Computed values

Calculations on ScCu5 (space group P6/mmm) with DFT-r2SCAN yield a bare conduction-electron plasma energy Ep of 5.75 eV, a minimum unscreened plasma energy over polarizations of 4.61 eV, a ħω of the lowest plasmon of 11.10 eV, a plasmonic figure of merit −ε′/ε″ at 633 nm of 0.47, an αs (opaque sample) of 30 % and a visible light transmittance of a 10 nm film of 33 %. With DFT-r2SCAN, we obtain for MnFe8 (space group I4/mmm) a bare conduction-electron plasma energy Ep of 4.25 eV, a minimum unscreened plasma energy over polarizations of 4.03 eV, a ħω of the lowest plasmon of 15.45 eV, a plasmonic figure of merit −ε′/ε″ at 633 nm of 0.11, an αs (opaque sample) of 38 % and a visible light transmittance of a 10 nm film of 19 %.